Calculated properties

compound; space group; case; functional; remark; result
LiFeSiO4; C2221; -; HSE06; -; theoretical minimum direct band gap 4.51 eV
WSeS; P-6m2; temperature: 300; r2SCAN+rVV10; -; "r2SCAN BTE lattice thermal conductivity along c at room temperature 1.56 W/m·K; increase in lattice thermal conductivity on isotopic purification at room temperature (dispersion-corrected r2SCAN) 22.3 %"
chalcopyrite CuInS2; -; indium vacancy; r2SCAN with HSE06 band edges; -; "N_unpaired (q = 0) 1; N_unpaired (q = -2) 1"
ZnCo2Se4; Fd-3m; -; HSE06 + SOC; -; "Seebeck coefficient at zero doping and 600 K with 1/τ(E) ∝ DOS(E) 475 μV K⁻¹; Seebeck coefficient at zero doping and 900 K with 1/τ(E) ∝ DOS(E) 347 μV K⁻¹"
GdCo4Sn6; I-42m; (001) face; r²SCAN; -; r2SCAN-calculated energy of nondissociative adsorption of H2O -0.79 eV
rhombohedral RbTmO2(0001)/cubic BaSnO3(110) heterostructure; -; -; r2SCAN+rVV10 with HSE06 band edges; 4f levels left out; "VBM of RbTmO2 relative to BaSnO3 2.47 eV; CBM of RbTmO2 relative to BaSnO3 5.00 eV"
Li2SeO3; P-1; -; r2SCAN+rVV10; -; theoretical band gap Eg 4.64 eV
EuSnSbO6; P312; -; r²SCAN; -; "Eu spin moment magnitude (with SOC) 5.94 μ_B; total ms (with SOC) 5.98 μB per formula unit"